Calculations on Amm2 BaTiO3 (010) covered by F-43m BAs (110), coincidence cell 2 with r²SCAN+rVV10 yield an interfacial work of separation of 1.31 J m-2, a closest atomic contact across the interface of 1.41 Å and an interface dipole of 1.39 eV. Calculations on Fm-3m Cu (100) covered by P21/m NbSe3 (001), coincidence cell 4 with r²SCAN+rVV10 yield an interfacial work of separation of 1.51 J m-2, a closest atomic contact across the interface of 2.34 Å and a contact potential difference (CPD) of 0.718 eV.